SnNbS2(0001) surface (R-3m) by r²SCAN+rVV10 -> work function 6.21 eV
cubic ZnS (110)/K2Se3 (100) stack, coincidence cell 2 by r²SCAN+rVV10 -> work of separation 0.508 J/m², shortest distance across 2.44 Å, interface dipole 0.591 eV
Cs4Sm3TmSe8 (R-3m) by r²SCAN+rVV10 shifted to the HSE06 gap -> refractive index at long wavelengths 2.30, electronic permittivity 5.27, refractive index at 589 nm 2.45, birefringence at long wavelengths 0.081, birefringence at 589 nm 0.117, onset of direct absorption at 1 per μm 3.13 eV
ordered In0.875Al0.125P (F-43m), Vac_{P}, site 16e at 0.88 0.88 0.88, in the growth that favours it most by r²SCAN+rVV10 with HSE06 band edges -> formation energy with Fermi level at valence band top (charge +3) 1.05 eV, formation energy with Fermi level at valence band top (charge +2) 1.39 eV, formation energy with Fermi level at valence band top (charge +1) 0.98 eV, formation energy with Fermi level at valence band top (charge 0) 2.03 eV, formation energy with Fermi level at valence band top (charge -1) 3.12 eV, formation energy with Fermi level at valence band top (charge -2) 5.05 eV